Task: estimate the HSE06 result for Ca1 Ge1 N4 Si1 Zn1 [I-4, #82].
Answer: volume of the conventional unit cell (Z = 2) 190.2 Å³

Q: What does rev-vdW-DF2 give for tolbachite (copper(II) chloride)?
A: The volume of the conventional unit cell (6 atoms) is 128.6 Å³.

Task: estimate the HISS result for Cu1 Rh1 Sn1 Ti1 [F-43m, #216].
Answer: volume of the conventional unit cell (16 atoms) 241.6 Å³ and volume per atom 15.10 Å³

Q: What does PW91 give for 1T-palladium ditelluride?
A: The volume of the conventional unit cell (3 atoms) is 75.35 Å³.

Task: estimate the HSE06 result for Cs2 Hf1 Pd3 Te6 [R-3m, #166].
Answer: volume of the conventional unit cell (hexagonal axes) 1243 Å³ and number of atoms in the cell 36

Q: What does r²SCAN give for Ac1 Al4 Os1 Si2 [P4/mmm, #123]?
A: The volume of the conventional unit cell is 152.0 Å³, the number of atoms in the cell is 8 and the volume per atom is 19.00 Å³.

Q: What does r²SCAN give for C4 Hf3 Ta1 [R-3m, #166]?
A: The volume of the conventional unit cell (hexagonal axes) is 290.4 Å³ and the number of formula units Z is 3.

Task: estimate the rev-vdW-DF2 result for Cl1 H1 La1 [R-3m, #166].
Answer: volume of the conventional unit cell (hexagonal axes) 398.2 Å³ and number of atoms in the cell 18

Q: What does GAM give for Li2GeSe2Te [Imm2]?
A: The volume of the conventional unit cell is 333.8 Å³ and the number of formula units Z is 2.

Q: What does r²SCAN give for Ag2 Pd5 [C2/c, #15]?
A: The volume of the conventional unit cell (28 atoms) is 436.6 Å³ and the volume per atom is 15.59 Å³.

Q: What does GGA-PBEsol give for Rh14SiGe [Fmm2]?
A: The volume of the conventional unit cell is 869.6 Å³ and the number of formula units Z is 4.

Task: estimate the r²SCAN result for Mg2 O9 V4 [C2/c, #15].
Answer: volume of the conventional unit cell 592.2 Å³ and number of atoms in the cell 60

Q: What does LAK give for VWFe [P4/nmm] (remark: doubtful)?
A: The volume of the conventional unit cell is 86.77 Å³, the number of atoms in the cell is 6 and the volume per atom is 14.46 Å³.

Task: estimate the r²SCAN result for Ga2Te5 [I4/m].
Answer: volume of the conventional unit cell 458.6 Å³ and number of formula units Z 2

Q: What does GGA-PBE give for Ba2 Bi1 Nb1 O6 [P4/mmm, #123]?
A: The volume of the conventional unit cell is 162.6 Å³ and the number of atoms in the cell is 10.

Q: What does r²SCAN give for C1 Mo1 N2 Ti2 [P3m1, #156]?
A: The volume of the conventional unit cell is 59.03 Å³ and the number of formula units Z is 1.

Q: What does GGA-PBEsol give for Al1 Fe12 Ga3 [Imm2, #44]?
A: The volume of the conventional unit cell (32 atoms) is 370.4 Å³ and the volume per atom is 11.57 Å³.

Task: estimate the r²SCAN result for In6SbAs5 [P3m1].
Answer: volume of the conventional unit cell 355.5 Å³ and number of atoms in the cell 12

Q: What does rVV10 give for Hf2 S2 Se4 V1 [C2/m, #12]?
A: The volume of the conventional unit cell (Z = 2) is 417.3 Å³.

Task: estimate the r²SCAN result for Cu1 Hf1 In1 Ir1 [F-43m, #216].
Answer: volume of the conventional unit cell (16 atoms) 266.9 Å³ and volume per atom 16.68 Å³

Task: estimate the r²SCAN result for Mg2 O8 Pb1 Sn1 Zn2 [C2/m, #12].
Answer: volume of the conventional unit cell (28 atoms) 330.8 Å³

Q: What does r²SCAN give for ZnSiP2 [P-4m2]?
A: The volume of the conventional unit cell (4 atoms) is 75.36 Å³ and the volume per atom is 18.84 Å³.

Q: What does r²SCAN give for Cr1 Na4 Rh3 S8 [R-3m, #166]?
A: The volume of the conventional unit cell (hexagonal axes, 48 atoms) is 849.6 Å³.

Q: What does r²SCAN+D3(BJ) give for Al1 In1 O3 [R32, #155]?
A: The volume of the conventional unit cell (hexagonal axes, Z = 6) is 313.7 Å³ and the volume per atom is 10.46 Å³.